Simulation summary

r²SCAN predicts that Na2S3Sn (space group P21, No. 4) has a net moment per formula unit of 0.00 μB.
GGA-PBE predicts that HfNbO8Ti2 (space group Cmm2, No. 35) (remark: another spin order may be lower) has a net moment per formula unit of 0.82 μB.
r²SCAN gives LiNi3H4 (space group Pm-3m) (remark: the magnetic order is undecided) a net moment per formula unit of 0.2 μB.
r²SCAN gives Mg9Pd2Pb (space group P4/mmm) a net moment per formula unit of 0.00 μB.
r²SCAN+rVV10 predicts that LiMgCd3Zn3InS9 (space group Pm) has a net moment per formula unit of 0.00 μB.
GGA-PBE gives MnRuSe4 (space group Cmmm, No. 65) (remark: another spin order may be lower) a net moment per formula unit of 2.83 μB.
r²SCAN predicts that Mn3Ir (space group P4/mmm) has a net moment per formula unit of 4.46 μB.
r²SCAN+rVV10 gives C8H10CuN6S2 (space group P-1, No. 2) a net moment per formula unit of 0.00 μB.